First-principles data

Formula, Symmetry, Functional, Hyperbolic spectral bandwidth Δ(ħω) [eV], Mean interband ε″ (800–2500 nm)
orthorhombic MoCrRuPt, "Pmmm, No. 47", DFT-r2SCAN, 0.00, 43
orthorhombic Pt2CuZn8, "Immm, No. 71", DFT-r2SCAN, 0.00, 43
tetragonal Pt2MnAl, "P4/mmm, No. 123", DFT-r2SCAN, 0.00, 41
monoclinic Sc2Ni2Be, "C2/c, No. 15", DFT-r2SCAN, 0.00, 44
tetragonal ScMg2Ni, "I4/mmm, No. 139", DFT-r2SCAN, 0.00, 32
tetragonal LaRuPdGe2, "I-4m2, No. 119", DFT-r2SCAN, 0.00, 25
tetragonal MgPt5Te, "P4/mmm, No. 123", DFT-r2SCAN, 0.00, 64
tetragonal NiRh2Pd, "P4/mmm, No. 123", DFT-r2SCAN, 0.00, 58
orthorhombic Y3ScPd4, "Pmmm, No. 47", DFT-r2SCAN, 0.00, 12
Mg6Ir5Cu, Cmmm, DFT-r2SCAN, 0.00, 35
Mg5Rh2AgIn2, P4/mbm, DFT-r2SCAN, 0.00, 49
hexagonal NiGa, "P6/mmm, No. 191", DFT-r2SCAN, 0.00, 26